Computed values

According to Tersoff (force field), ordered Ge<sub>0.125</sub>Si<sub>0.875</sub> in P-4m2, #115 ((001) plane strained biaxially by +4.5%) has a strain energy per atom of 34.31 meV per atom and a ⟨σ<sub>∥</sub>⟩ (tension positive) of 5.802 GPa.

At the r2SCAN+rVV10 with HSE06 band edges level, a Te<sub>i</sub> center in ordered Sr<sub>0.25</sub>Ca<sub>0.75</sub>Te in Cmmm, #65 (in the growth environment that most promotes this defect) shows a midgap formation energy of 2.09 eV.

According to DFT (PBEsol), C<sub>5</sub>HfTa<sub>2</sub>TiV in Pm, #6 ((001) plane strained biaxially by +1.6%) has a V/N of 11 Å3/atom.

According to mBJ, ordered Mg<sub>0.5</sub>Cd<sub>0.5</sub>SnO<sub>3</sub> in R3, #146 has a calculated E<sub>g</sub> of 3.8 eV.

At the r2SCAN shifted to the HSE06 gap level, niobium oxyphosphate in Cc, #9 shows a static refractive index n(0) of 1.90, a high-frequency dielectric constant of 3.60, a real refractive index (589 nm) of 1.94, an optical anisotropy Δn in the long-wavelength limit of 0.159, a double refraction for 589 nm light of 0.173 and an Abbe value of 29.

At the HSE06 hybrid DFT level, Na<sub>3</sub>PaSe<sub>6</sub>U<sub>2</sub> in C2/m, #12 shows a calculated E<sub>g</sub> of 0.0 eV.

According to r2SCAN meta-GGA, CaF<sub>6</sub>Ir in R-3, #148 (remark: the magnetic order is undecided) has a magnetization M of 0.1 Bohr magnetons per atom.

According to r2SCAN meta-GGA, Co2Pt3Ni2 in R3m has an electronic density of states near the Fermi level (within about 0.4 eV) of 0.927 states/eV per atom, a spin polarisation of the electronic states near the Fermi level of -63.63 % and a largest single-site spin moment (m<sub>max</sub>) of 2.032 μB.

According to HSE06 + spin-orbit coupling, Cs<sub>2</sub>Se<sub>3</sub> in Cmc2<sub>1</sub>, #36 has a σ/τ (undoped, 900 K) of 0.00061 ×10¹⁸ per Ω m s.

According to r2SCAN meta-GGA, a (10-11) film of ZrGe2O6 (about 12 Å thick (on the ordered crystal's own axes), with Se for the outermost O) has an electron affinity of 3.7 eV.

At the r2SCAN meta-GGA level, Ag<sub>4</sub>AlLa in Cmmm, #65 shows a number of 5d electrons per lanthanum atom in filled states of 2.3, a La 5d-band center vs. E<sub>F</sub> (occupied states) of -2.10 eV, a number of 4f electrons per lanthanum atom in filled states of 0.1, a La 4f-band center vs. E<sub>F</sub> (occupied states) of -2.27 eV, a number of 4d electrons per silver atom in filled states of 9.8 and an Ag 4d-band center vs. E<sub>F</sub> (occupied states) of -5.11 eV.

According to EAM (force field), Ni5Al3 in Cmmm (+3% biaxial strain in the (010) plane, other dimensions held) (remark: without LO-TO splitting) has a maximum zone-center phonon frequency (no LO-TO splitting) of 369 1/cm.

According to r2SCAN meta-GGA, Na2BeGeO4 in P21/c (at 300 K) has a Λ<sub>median</sub> of heat-carrying phonons of 25 nm, a median speed of heat-carrying phonons of 3.4 km s⁻¹ and a median heat-carrier lifetime of 6.0 ps.

According to r2SCAN meta-GGA, ordered Ge<sub>0.3125</sub>Si<sub>0.6875</sub> in P1, #1 has a 24 component of the elastic stiffness tensor in Voigt notation of 6.9 GPa, a 25 component of the elastic stiffness tensor in Voigt notation of -5.0 GPa, a 26 component of the elastic stiffness tensor in Voigt notation of 1.5 GPa, a 34 component of the elastic stiffness tensor in Voigt notation of -5.0 GPa, a 35 component of the elastic stiffness tensor in Voigt notation of 7.7 GPa and a 36 component of the elastic stiffness tensor in Voigt notation of 11.5 GPa.

At the DFT (PBEsol) level, LiNaTe<sub>2</sub>Zn in P3m1, #156 shows a formation energy per atom of -0.7 eV atom⁻¹.

At the r2SCAN meta-GGA level, Ca<sub>3</sub>Cu<sub>4</sub>Sn<sub>4</sub> in Immm, #71 shows a number of 3d electrons per copper atom in filled states of 9.8, a Cu 3d-band center vs. E<sub>F</sub> (occupied states) of -2.88 eV, a number of 5s electrons per tin atom in filled states of 1.6, a Sn 5s-band center vs. E<sub>F</sub> (occupied states) of -7.32 eV, a number of 5p electrons per tin atom in filled states of 3.6 and a Sn 5p-band center vs. E<sub>F</sub> (occupied states) of -2.19 eV.

According to r2SCAN+U+rVV10, AlBr<sub>6</sub>Mn in C2/m, #12 has a magnetization M of 0.0 Bohr magnetons per atom.

According to DFT (PBEsol), CaO<sub>4</sub>V<sub>2</sub> in Fd-3m, #227 has a lowest optical-branch frequency at the BZ center (negative for an imaginary mode) of -103.7 1/cm.

At the r2SCAN + spin-orbit coupling level, valence-band holes in CdCu<sub>2</sub>S<sub>2</sub>Se<sub>2</sub>Sn in Fmm2, #42 (remark: The undoped crystal's own electrons and holes change the coefficient by 10 μV/K or more up to 10¹⁸ per cm³ at 300 K, up to 10¹⁹ at 600 K and up to 10²⁰ at 900 K, and the second set's often at heavier doping and lower temperature too. Those values, of which some even have their sign reversed, hang on the gap, and on giving electrons and holes the same relaxation time. r2SCAN usually makes a gap too narrow. HSE06 gives these bands a gap of 0.82 eV) shows a peak τ-scaled power factor σS²/τ at room temperature of 15 ×10¹⁰ W/(m K² s), a peak τ-scaled power factor σS²/τ at 600 K of 42 ×10¹⁰ W/(m K² s) and a peak τ-scaled power factor σS²/τ at 900 K of 66 ×10¹⁰ W/(m K² s).

According to rev-vdW-DF2, Bi<sub>2</sub>In<sub>2</sub>Te<sub>5</sub> in P-3m1, #164 has an isolated-layer ionization energy IE (work function if metallic) of 4.79 eV, a vacuum potential step across an isolated monolayer of 0.00 eV, a calculated bulk-to-monolayer band-gap widening of 0.00 eV and an isolated-layer net areal moment density m/A of 0 μB per nm².

According to r2SCAN + spin-orbit coupling, MnSb<sub>2</sub>Y<sub>6</sub> in P-62m, #189 has a magnetocrystalline anisotropy constant of -0.088 MJ/m³, a MAE of -0.14 meV per magnetic atom and a μ₀M_spin of 0.06 T.

At the r2SCAN meta-GGA level, B<sub>4</sub>RhZr in Pbam, #55 shows a V<sub>zz</sub> at the Zr nucleus of -1.37 ×10²¹ V/m², an EFG asymmetry (Zr) of 0.01, an absolute value of the nuclear quadrupole coupling constant of zirconium of 5.83 MHz, a highest-frequency Zr NQR line of 1.75 MHz, a V<sub>zz</sub> at the Rh nucleus of 2.61 ×10²¹ V/m² and an EFG asymmetry (Rh) of 0.72.

According to r2SCAN+rVV10, FeK<sub>2</sub>Se<sub>2</sub> in Ibam, #72 has an electron DOS effective mass of 4.2 m_e, a conduction band effective density of states N<sub>c</sub> at room temperature of 2.2e+20 cm⁻³, a separation between the lowest conduction band and the next one of the same spin of 0.04 eV, a hole effective mass of 21 m_e, a hole DOS effective mass of 16 m_e and an effective density of states in the valence band at room temperature of 1.6e+21 cm⁻³.

According to HSE06 hybrid DFT, N<sub>O</sub>–H<sub>i</sub> in magnesium oxide (remark: N_O–H_i(+4) may not be converged) has a charge-state transition level (4+/+) referenced to the VBM of 0.06 eV and a charge-state transition level (4+/+) under the CBM of 6.49 eV.

At the r2SCAN + spin-orbit coupling level, Co<sub>2</sub>MoTi<sub>3</sub> in P4/mmm, #123 shows an orbital moment per Co atom (M ∥ c) of 0.042 μB and a μ<sub>orb</sub> of Co (spins ∥ a) of 0.040 μB.

According to r2SCAN meta-GGA, Cu<sub>14</sub>IrNi in Amm2, #38 has a Fermi-level density of states of 0.47 per eV per atom.

At the r2SCAN meta-GGA level, AgAuRhSc in Pmmm, #47 shows a volume-normalised absorption cross-section of a small spherical particle in water over 400–700 nm of 9.9 μm²/μm³ and a volume-normalised absorption cross-section of a small spherical particle in water over 700–1350 nm of 2.2 μm²/μm³.

According to r2SCAN meta-GGA, BeCaFP in P4/nmm, #129 has a conduction-band effective mass parallel to the ab plane of 0.33 m_e and a conduction-band effective mass along c of 5.4 m_e.

According to r2SCAN + spin-orbit coupling, holes in Al4Sb3As in P-43m (remark: The undoped crystal's own electrons and holes change the coefficient by 10 μV/K or more up to 10¹⁸ per cm³ at 900 K, and the second set's often at heavier doping and lower temperature too. Those values hang on the gap, and on giving electrons and holes the same relaxation time. r2SCAN usually makes a gap too narrow. HSE06 gives these bands a gap of 1.23 eV) has a peak τ-scaled power factor σS²/τ at room temperature of 5.7 ×10¹⁰ W/(m K² s), a peak τ-scaled power factor σS²/τ at 600 K of 20 ×10¹⁰ W/(m K² s) and a peak τ-scaled power factor σS²/τ at 900 K of 43 ×10¹⁰ W/(m K² s).

According to r2SCAN meta-GGA, BaAsF5 in P-1 has a shortest As–F bond length of 1.78 Å and a shortest Ba–F bond length of 2.61 Å.

According to r2SCAN meta-GGA, MoRh<sub>3</sub>V<sub>2</sub> in P4/mmm, #123 has an optical reflectivity R at 450 nm of 66 %, an optical reflectivity R at 550 nm of 67 %, an optical reflectivity R at 633 nm of 66 % and an optical reflectivity R at 650 nm of 65 %.

According to HSE06 hybrid DFT, ordered Mg<sub>0.25</sub>Zn<sub>0.75</sub>SiO<sub>3</sub> in C2, #5 (remark: doubtful: it includes the strain energy of another functional's geometry) has an enthalpy of mixing ΔH<sub>mix</sub> from the Ibam end members ZnSiO<sub>3</sub> and MgSiO<sub>3</sub> of -1.845 meV per atom.